Formula & Symmetry & Case & Functional & Result \\
\hline
Cs2ZnSi & Cmcm & -1% biaxial strain in the (001) plane & PBEsol+D3(BJ) & effective mass of electrons 0.46 mₑ \\
InAlN2 & Pna21 & (010) surface, ending in N over InAl & r2SCAN & displacement of surface nitrogen atoms away from the middle of the slab -0.01 angstrom \\
C16H13N3S & P-1 & - & r2SCAN+rVV10 & sulfur electric field gradient (Vzz) -25.0 ×10²¹ V/m²; EFG asymmetry parameter η at the S site 0.70; abs(CQ) for S 42.0 MHz; highest S NQR frequency 22.7 MHz \\
TaNb12Pt3 & Pmmm & - & r2SCAN & number of 5d electrons per tantalum atom in filled states 3.9; Ta 5d-band center vs. EF (occupied states) -1.90 eV; number of 4d electrons per niobium atom in filled states 4.2; Nb 4d-band center vs. EF (occupied states) -2.16 eV; number of 5d electrons per platinum atom in filled states 8.7; Pt 5d-band center vs. EF (occupied states) -4.31 eV \\
Li2AlBS4 & I-4 & temperature: 300 & Boltzmann equation in r2SCAN & isotropic average of the lattice thermal conductivity tensor at 300 K (Boltzmann transport, r2SCAN meta-GGA) 15.02 W/m-K; smallest principal value of the lattice thermal conductivity tensor at 300 K calculated with the r²SCAN functional 14.2 W/m-K; κL,max/κL,min at 300 K (r2SCAN, BTE) 1.16; mean fractional phonon linewidth at T = 300 K from r²SCAN Boltzmann transport calculations 0.87 %; r2SCAN BTE coherent share of κ_lat at 300 K 1.06 % \\
Ag2CaSr5 & Immm & - & r2SCAN & modulus of elasticity in shear 8.6 GPa; Young modulus 22.1 GPa; Poisson's ratio 0.29; ρ_calc 3.33 g/cm^3; inverse volume compressibility 17.4 GPa; Ranganathan–Ostoja-Starzewski anisotropy index 0.86 \\
defect chalcopyrite Al2HgSe4 & - & - & r2SCAN & Kurtz–Perry effective second-harmonic generation coefficient dKP 26.7 pm/V; largest nonlinear optical coefficient d with fundamental and second harmonic polarised in the same direction 36.5 pm/V; Miller's rule coefficient Δ 0.174 pm/V \\
Zn3La2Ge6 & Cmcm & - & r2SCAN & CIE 1976 lightness 80; CIELAB a* -1; CIELAB b* 0.00; colour coordinate C* (CIELAB) 1 \\